Within r2SCAN meta-GGA, the Mössbauer signal from 119Sn nuclei in AgGa5Sn (P4/mmm) is found to have a Sn isomer shift relative to CaSnO3 or SnO2 of 2.58 mm/s, a tin quadrupole splitting Δ of 0.07 mm/s, an EFG tensor eigenvalue V_zz for Sn of -0.87 ×10²¹ V/m² and an asymmetry parameter of the electric field gradient at Sn of 0.00.